When TiSi2 (Fddd) is measured, the density is 4.043 g/cm³. According to r2SCAN, C54 TiSi₂ has a density of 4.12 g/cm³, a cohesive energy of 5.20 eV/atom and a states at Fermi level of 0.352 per eV per atom. At the r²SCAN+rVV10 level, HgPd₂Sb₂ (space group P6₃/mmc) shows a density of 10.13 g/cm³, an energy above competing phases of 111 meV/atom, a cohesive energy of 3.28 eV/atom and a states at Fermi level of 0.36 per eV per atom. According to r2SCAN, AlLaSi (space group I4₁md) has a density of 4.68 g/cm³, an energy above competing phases of -56 meV/atom, a cohesive energy of 4.81 eV/atom and a states at Fermi level of 0.11 per eV per atom. As measured, BiF3 (Fm-3m) has a density of 8.3 g/cm³ (cubic, 298 K). As measured, BiF3 (phase not stated) has a cohesive energy of 3.47 eV per atom (heats of formation). According to r2SCAN, alpha-BiF₃ has a density of 9.49 g/cm³, an energy above competing phases of 222 meV/atom and a cohesive energy of 3.59 eV/atom. At the r²SCAN+rVV10 level, TaK₃Te₅ (space group P-62m) shows a density of 5.21 g/cm³, a cohesive energy of 3.46 eV/atom and a states at Fermi level of 0.294 per eV per atom. According to r2SCAN, SnSr₃Se₄ (space group Pmm2) has a density of 4.77 g/cm³, an energy above competing phases of 18 meV/atom and a cohesive energy of 4.22 eV/atom. According to r2SCAN, AuBeRbS₂ (space group Cccm) has a density of 5.13 g/cm³, an energy above competing phases of 31 meV/atom and a cohesive energy of 3.76 eV/atom. At the PBE level, TiLaCsO₄ (space group P4/nmm) shows a density of 5.28 g/cm³, an energy above competing phases of 77 meV/atom and a cohesive energy of 6.15 eV/atom. According to r2SCAN, NiGdP (space group I4₁md) has a density of 7.95 g/cm³, an energy above competing phases of 11 meV/atom, a cohesive energy of 5.30 eV/atom and a states at Fermi level of 0.44 per eV per atom. According to r2SCAN, VBe₂N₃ (space group P-3m1) has a density of 3.82 g/cm³, a cohesive energy of 5.41 eV/atom and a states at Fermi level of 0.071 per eV per atom. According to r²SCAN+rVV10, NaHSe (space group R-3m) has a density of 3.03 g/cm³ and a cohesive energy of 2.76 eV/atom. At the r2SCAN level, Nb₂NaO₄ (space group P-6m2) shows a density of 5.03 g/cm³, a cohesive energy of 6.17 eV/atom and a states at Fermi level of 0.30 per eV per atom. At the r²SCAN+U level, Li2CoTcO4 (space group C2) shows a density of 5.25 g/cm³ and an energy above competing phases of 18 meV/atom. At the r2SCAN level, MoCr2Si6 (space group I4/mmm) shows a density of 5.56 g/cm³, an energy above competing phases of 19 meV/atom, a cohesive energy of 4.83 eV/atom and a states at Fermi level of 0.06 per eV per atom. At the r²SCAN+U level, Mn₃BiSb₅O₁₈ (space group P3) shows a density of 6.48 g/cm³ and an energy above competing phases of 79 meV/atom. Measurements on AgSr (orthorhombic, Pnma) find a density of 5.13 g/cm³ (X-ray diffraction). According to PBEsol, AgSr (space group P4/mmm) has a density of 5.712 g/cm³, a mean distance to the nearest neighbour of 3.330 Å, a mean distance from Sr to its 12 nearest neighbours of 3.499 Å and a mean distance from Ag to its 12 nearest neighbours of 3.499 Å. According to r2SCAN, Ag₃KSe₂ (space group C2/m) has a density of 6.01 g/cm³, an energy above competing phases of 12 meV/atom and a cohesive energy of 2.92 eV/atom. According to PBEsol, VWGe₂Si₂ (space group P4/mmm) has a density of 8.781 g/cm³, a mean distance to the nearest neighbour of 2.614 Å, a lattice constant a of 3.212 Å, a lattice constant c of 7.997 Å and a mean distance from the V site to its 10 nearest neighbours of 2.631 Å. According to r2SCAN, NiLaSrO₄ (space group I4mm) has a density of 6.42 g/cm³, a cohesive energy of 5.76 eV/atom and a states at Fermi level of 0.07 per eV per atom. At the r²SCAN+U+rVV10 level, MnAlI5 (space group C2/c) shows a density of 4.24 g/cm³ and an energy above competing phases of 50 meV/atom. According to r2SCAN, AgCuRb₂C₄ (space group I4/mmm) has a density of 3.14 g/cm³, an energy above competing phases of 316 meV/atom and a cohesive energy of 4.56 eV/atom. According to r2SCAN, Sn₂AuRhTh₂ (space group P6₃mc) has a density of 10.75 g/cm³, a cohesive energy of 5.39 eV/atom and a states at Fermi level of 0.01 per eV per atom. At the r²SCAN+rVV10 level, Ga₃Fe₂S₇ (space group P1) shows a density of 3.62 g/cm³ and a cohesive energy of 4.05 eV/atom. At the vdW-DF-cx level, TaTl₃Se₄ (space group I-43m) shows a density of 7.69 g/cm³ and an energy above competing phases of -20 meV/atom. According to r2SCAN, Hf2Pd3AgIn2 (space group P-4m2) has a density of 11.77 g/cm³, an energy above competing phases of 27 meV/atom, a cohesive energy of 4.65 eV/atom and a states at Fermi level of 0.48 per eV per atom. At the r2SCAN level, YAl2As (space group P4/mmm) shows a density of 4.24 g/cm³, an energy above competing phases of 207 meV/atom, a cohesive energy of 4.24 eV/atom and a states at Fermi level of 0.39 per eV per atom. At the r2SCAN level, Y₂CaO₄ (space group Cmcm) shows a density of 4.74 g/cm³, an energy above competing phases of 74 meV/atom and a cohesive energy of 6.71 eV/atom. At the r²SCAN+U level, LiMnF4 (space group P-1) shows a density of 2.34 g/cm³ and an energy above competing phases of 60 meV/atom. According to r2SCAN, SrCsF₃ (space group R-3) has a density of 3.87 g/cm³ and a cohesive energy of 4.64 eV/atom. According to r2SCAN, KP₈ (space group P1) has a density of 1.91 g/cm³, an energy above competing phases of 18 meV/atom and a cohesive energy of 3.31 eV/atom. Measurements on ZnO2H2 (P212121) find a density of 3.03 g/cm³. At the r²SCAN+rVV10 level, ZnO₂H₂ (space group Cmc2₁) (without spin polarization) shows a density of 4.08 g/cm³ and a cohesive energy of 3.69 eV/atom. When MoCl2 (amorphous) is measured, the density is 3.714 g/cm³ (298 K). At the r²SCAN+U+rVV10 level, MoCl₂ (space group C2/m) shows a density of 3.83 g/cm³ and an energy above competing phases of 140 meV/atom.